First-principles data

With r²SCAN, we obtain for the NbRuLi2O6 (10-11) surface (No. 146) a γ_surf of 1.32 J m⁻².